Computed values

r²SCAN+rVV10 with HSE06 band edges gives V(Li) in ScLiCs₂Cl₆ [#166] (remark: further charges may be stable) an unpaired-spin count for q = 0 of 1 and an unpaired-spin count for q = -1 of 0.00.
r²SCAN+rVV10 with HSE06 band edges gives V(Sr) in AlTbSr₂Se₅ [#36] (site 4a at 0 0.12 0) (remark: further charges may be stable) an unpaired-spin count for q = +2 of 0.00, an unpaired-spin count for q = -1 of 1 and an unpaired-spin count for q = -2 of 0.00.
r²SCAN with HSE06 band edges gives F(S) in BeMgS₂ [#122] an unpaired-spin count for q = +1 of 0.00, an unpaired-spin count for q = 0 of 1 and an unpaired-spin count for q = -1 of 0.00.
r²SCAN+rVV10 with HSE06 band edges predicts that Yᵢ in Bi₄Au₃Y₃ [#220] (remark: further charges may be stable) has an unpaired-spin count for q = +3 of 0.00 and an unpaired-spin count for q = +2 of 1.
r²SCAN with HSE06 band edges gives Cr on W's site in Bi2WO6 [Pca21] an unpaired-spin count for q = 0 of 0.00, an unpaired-spin count for q = -1 of 1, an unpaired-spin count for q = -2 of 2, an unpaired-spin count for q = -3 of 3 and an unpaired-spin count for q = -4 of 4.
r²SCAN with HSE06 band edges predicts that Bi(Pb) in cerussite (PbCO₃) [#62] (remark: further charges may be stable) has an unpaired-spin count for q = +1 of 0.00, an unpaired-spin count for q = 0 of 1 and an unpaired-spin count for q = -1 of 0.00.
r²SCAN with HSE06 band edges gives Teᵢ in Nb₂Ba₄TeO₁₂ [#160] (remark: further charges may be stable) an unpaired-spin count for q = +6 of 0.00, an unpaired-spin count for q = +5 of 1, an unpaired-spin count for q = +4 of 0.00, an unpaired-spin count for q = +2 of 0.00 and an unpaired-spin count for q = 0 of 0.00.
r²SCAN+rVV10 with HSE06 band edges gives Mn(Cu) in CdCu₂GeTe₂Se₂ [#42] (remark: further charges may be stable) an unpaired-spin count for q = +1 of 5.
r²SCAN with HSE06 band edges gives Zn on S's site in Y2ZnS4 [Pnma] (site 8d at 0.17 0.52 0.25) (remark: further charges may be stable) an unpaired-spin count for q = +4 of 0.00, an unpaired-spin count for q = +2 of 0.00, an unpaired-spin count for q = 0 of 0.00 and an unpaired-spin count for q = -1 of 1.
r²SCAN+rVV10 with HSE06 band edges predicts that N on S's site in Sr4SeS3 [C2/m] (site 4i at 0.25 0 0.75) (remark: further charges may be stable) has an unpaired-spin count for q = +2 of 1, an unpaired-spin count for q = 0 of 1 and an unpaired-spin count for q = -1 of 0.00.
r²SCAN with HSE06 band edges predicts that V(P) in Cd₂GeP₄ [#62] (site 4c at 0.1 0.25 0.96) has an unpaired-spin count for q = +1 of 0.00, an unpaired-spin count for q = 0 of 1 and an unpaired-spin count for q = -2 of 1.
r²SCAN with HSE06 band edges gives Baᵢ in tetragonal MoBaO₄ (remark: further charges may be stable) an unpaired-spin count for q = +2 of 0.00, an unpaired-spin count for q = +1 of 1 and an unpaired-spin count for q = 0 of 0.00.